DFT results

crystal  symmetry  functional  result
Mn$_{2}$GaGe  I4mm, no. 107  r2SCAN meta-GGA  rms atomic displacement of manganese per Cartesian direction at 0 K 0.044 Å; rms atomic displacement of gallium per Cartesian direction at 0 K 0.044 Å; rms atomic displacement of germanium per Cartesian direction at 0 K 0.043 Å
CaLa$_{2}$PdO$_{6}$  P2$_{1}$/c, no. 14  r2SCAN meta-GGA  rms atomic displacement of calcium per Cartesian direction at 0 K 0.043 Å; rms atomic displacement of lanthanum per Cartesian direction at 0 K 0.034 Å; rms atomic displacement of palladium per Cartesian direction at 0 K 0.029 Å; rms atomic displacement of oxygen per Cartesian direction at 0 K 0.059 Å
Sc$_{3}$GeSe$_{2}$  Immm, no. 71  r2SCAN meta-GGA  rms atomic displacement of scandium per Cartesian direction at 0 K 0.047 Å; rms atomic displacement of germanium per Cartesian direction at 0 K 0.039 Å; rms atomic displacement of selenium per Cartesian direction at 0 K 0.040 Å
BaCuSi$_{2}$P$_{3}$  P2$_{1}$/m, no. 11  r2SCAN meta-GGA  rms atomic displacement of barium per Cartesian direction at 0 K 0.044 Å; rms atomic displacement of copper per Cartesian direction at 0 K 0.054 Å; rms atomic displacement of silicon per Cartesian direction at 0 K 0.050 Å; rms atomic displacement of phosphorus per Cartesian direction at 0 K 0.052 Å
ordered Hg$_{0.75}$Cd$_{0.25}$Te  Pmn2$_{1}$, no. 31  r²SCAN+rVV10  rms atomic displacement of mercury per Cartesian direction at 0 K 0.051 Å; rms atomic displacement of cadmium per Cartesian direction at 0 K 0.051 Å; rms atomic displacement of tellurium per Cartesian direction at 0 K 0.044 Å
Na$_{5}$Co$_{2}$S$_{4}$Br  I4mm, no. 107  r2SCAN meta-GGA  rms atomic displacement of sodium per Cartesian direction at 0 K 0.073 Å; rms atomic displacement of cobalt per Cartesian direction at 0 K 0.047 Å; rms atomic displacement of sulfur per Cartesian direction at 0 K 0.055 Å; rms atomic displacement of bromine per Cartesian direction at 0 K 0.057 Å
Al$_{4}$SiC$_{4}$  P6$_{3}$mc, no. 186  r2SCAN meta-GGA  rms atomic displacement of aluminum per Cartesian direction at 0 K 0.045 Å; rms atomic displacement of silicon per Cartesian direction at 0 K 0.041 Å; rms atomic displacement of carbon per Cartesian direction at 0 K 0.050 Å
alpha-NbPd$_{3}$  -  r2SCAN meta-GGA  rms atomic displacement of niobium per Cartesian direction at 0 K 0.035 Å; rms atomic displacement of palladium per Cartesian direction at 0 K 0.034 Å
hexagonal InGaO3  P63/mmc  r2SCAN meta-GGA  rms atomic displacement of indium per Cartesian direction at 0 K 0.033 Å; rms atomic displacement of gallium per Cartesian direction at 0 K 0.035 Å; rms atomic displacement of oxygen per Cartesian direction at 0 K 0.052 Å
Sr2ZnAsN  P21/m  r2SCAN meta-GGA  rms atomic displacement of strontium per Cartesian direction at 0 K 0.042 Å; rms atomic displacement of zinc per Cartesian direction at 0 K 0.044 Å; rms atomic displacement of arsenic per Cartesian direction at 0 K 0.044 Å; rms atomic displacement of nitrogen per Cartesian direction at 0 K 0.062 Å
CH4CsN3  Pnma  r²SCAN+rVV10  rms atomic displacement of cesium per Cartesian direction at 0 K 0.048 Å; rms atomic displacement of carbon per Cartesian direction at 0 K 0.062 Å; rms atomic displacement of nitrogen per Cartesian direction at 0 K 0.082 Å; rms atomic displacement of hydrogen per Cartesian direction at 0 K 0.135 Å
CoIrAsO$_{6}$  P$\bar{3}$1c, no. 163  r²SCAN+U  rms atomic displacement of cobalt per Cartesian direction at 0 K 0.041 Å; rms atomic displacement of iridium per Cartesian direction at 0 K 0.026 Å; rms atomic displacement of arsenic per Cartesian direction at 0 K 0.034 Å; rms atomic displacement of oxygen per Cartesian direction at 0 K 0.052 Å
Cu2(AsO4)Cl  P21/m  r2SCAN meta-GGA  rms atomic displacement of copper per Cartesian direction at 0 K 0.045 Å; rms atomic displacement of arsenic per Cartesian direction at 0 K 0.036 Å; rms atomic displacement of oxygen per Cartesian direction at 0 K 0.061 Å; rms atomic displacement of chlorine per Cartesian direction at 0 K 0.055 Å
stannite Cu$_{2}$HgSiTe$_{4}$  I$\bar{4}$2m, no. 121  r²SCAN+rVV10  rms atomic displacement of copper per Cartesian direction at 0 K 0.052 Å; rms atomic displacement of mercury per Cartesian direction at 0 K 0.044 Å; rms atomic displacement of silicon per Cartesian direction at 0 K 0.051 Å; rms atomic displacement of tellurium per Cartesian direction at 0 K 0.039 Å
PdGeF6  P-31c  r2SCAN meta-GGA  rms atomic displacement of palladium per Cartesian direction at 0 K 0.037 Å; rms atomic displacement of germanium per Cartesian direction at 0 K 0.036 Å; rms atomic displacement of fluorine per Cartesian direction at 0 K 0.061 Å
wurtzite AlAs  P63mc  r2SCAN meta-GGA  rms atomic displacement of aluminum per Cartesian direction at 0 K 0.052 Å; rms atomic displacement of arsenic per Cartesian direction at 0 K 0.041 Å
Ag$_{5}$BS$_{4}$  Pmmn, no. 59  r2SCAN meta-GGA  rms atomic displacement of silver per Cartesian direction at 0 K 0.050 Å; rms atomic displacement of boron per Cartesian direction at 0 K 0.060 Å; rms atomic displacement of sulfur per Cartesian direction at 0 K 0.053 Å
Ba$_{2}$Mg$_{3}$Si$_{4}$  C2/m, no. 12  r2SCAN meta-GGA  rms atomic displacement of barium per Cartesian direction at 0 K 0.038 Å; rms atomic displacement of magnesium per Cartesian direction at 0 K 0.059 Å; rms atomic displacement of silicon per Cartesian direction at 0 K 0.054 Å
aluminum orthoniobate  C2/m, no. 12  r2SCAN meta-GGA  rms atomic displacement of aluminum per Cartesian direction at 0 K 0.044 Å; rms atomic displacement of niobium per Cartesian direction at 0 K 0.031 Å; rms atomic displacement of oxygen per Cartesian direction at 0 K 0.054 Å
ordered Rb$_{0.5}$K$_{0.5}$CaSb  P4mm, no. 99  r²SCAN+rVV10  rms atomic displacement of rubidium per Cartesian direction at 0 K 0.060 Å; rms atomic displacement of potassium per Cartesian direction at 0 K 0.079 Å; rms atomic displacement of calcium per Cartesian direction at 0 K 0.055 Å; rms atomic displacement of antimony per Cartesian direction at 0 K 0.044 Å
KC$_{3}$O$_{5}$N$_{4}$H  P$\bar{1}$, no. 2  r2SCAN meta-GGA  rms atomic displacement of potassium per Cartesian direction at 0 K 0.066 Å; rms atomic displacement of carbon per Cartesian direction at 0 K 0.067 Å; rms atomic displacement of oxygen per Cartesian direction at 0 K 0.078 Å; rms atomic displacement of nitrogen per Cartesian direction at 0 K 0.069 Å; rms atomic displacement of hydrogen per Cartesian direction at 0 K 0.148 Å
Ti$_{7}$TaC$_{8}$  Fm$\bar{3}$m, no. 225  r2SCAN meta-GGA  rms atomic displacement of titanium per Cartesian direction at 0 K 0.036 Å; rms atomic displacement of tantalum per Cartesian direction at 0 K 0.025 Å; rms atomic displacement of carbon per Cartesian direction at 0 K 0.050 Å
2H-stannic sulfide  P$\bar{3}$m1, no. 164  r²SCAN+rVV10  rms atomic displacement of tin per Cartesian direction at 0 K 0.039 Å; rms atomic displacement of sulfur per Cartesian direction at 0 K 0.051 Å
Ni$_{2}$MnPtO$_{8}$  P2/m, no. 10  r²SCAN+U  rms atomic displacement of nickel per Cartesian direction at 0 K 0.034 Å; rms atomic displacement of manganese per Cartesian direction at 0 K 0.037 Å; rms atomic displacement of platinum per Cartesian direction at 0 K 0.025 Å; rms atomic displacement of oxygen per Cartesian direction at 0 K 0.054 Å
SrGaO(BO3)  Pccn  r2SCAN meta-GGA  rms atomic displacement of strontium per Cartesian direction at 0 K 0.041 Å; rms atomic displacement of gallium per Cartesian direction at 0 K 0.039 Å; rms atomic displacement of boron per Cartesian direction at 0 K 0.056 Å; rms atomic displacement of oxygen per Cartesian direction at 0 K 0.062 Å
LiB$_{6}$C  Amm2, no. 38  r2SCAN meta-GGA  rms atomic displacement of lithium per Cartesian direction at 0 K 0.083 Å; rms atomic displacement of boron per Cartesian direction at 0 K 0.050 Å; rms atomic displacement of carbon per Cartesian direction at 0 K 0.047 Å
BaNi2P4  Immm  r2SCAN meta-GGA  rms atomic displacement of barium per Cartesian direction at 0 K 0.039 Å; rms atomic displacement of nickel per Cartesian direction at 0 K 0.042 Å; rms atomic displacement of phosphorus per Cartesian direction at 0 K 0.047 Å
ordered Ba$_{0.5}$Sr$_{1.5}$Ge  Pmc2$_{1}$, no. 26  r2SCAN meta-GGA  rms atomic displacement of barium per Cartesian direction at 0 K 0.046 Å; rms atomic displacement of strontium per Cartesian direction at 0 K 0.049 Å; rms atomic displacement of germanium per Cartesian direction at 0 K 0.050 Å
stannite-type CZGeSe  -  r2SCAN meta-GGA  rms atomic displacement of copper per Cartesian direction at 0 K 0.053 Å; rms atomic displacement of zinc per Cartesian direction at 0 K 0.049 Å; rms atomic displacement of germanium per Cartesian direction at 0 K 0.041 Å; rms atomic displacement of selenium per Cartesian direction at 0 K 0.042 Å
orthorhombic antiperovskite Ba$_{3}$GeO  -  r²SCAN+rVV10  rms atomic displacement of barium per Cartesian direction at 0 K 0.044 Å; rms atomic displacement of germanium per Cartesian direction at 0 K 0.051 Å; rms atomic displacement of oxygen per Cartesian direction at 0 K 0.069 Å
double perovskite La$_{2}$MgRhO$_{6}$  -  r2SCAN meta-GGA  rms atomic displacement of lanthanum per Cartesian direction at 0 K 0.034 Å; rms atomic displacement of magnesium per Cartesian direction at 0 K 0.047 Å; rms atomic displacement of rhodium per Cartesian direction at 0 K 0.029 Å; rms atomic displacement of oxygen per Cartesian direction at 0 K 0.058 Å
CuAlCr$_{4}$Te$_{8}$  F$\bar{4}$3m, no. 216  r²SCAN+rVV10  rms atomic displacement of copper per Cartesian direction at 0 K 0.050 Å; rms atomic displacement of aluminum per Cartesian direction at 0 K 0.052 Å; rms atomic displacement of chromium per Cartesian direction at 0 K 0.044 Å; rms atomic displacement of tellurium per Cartesian direction at 0 K 0.037 Å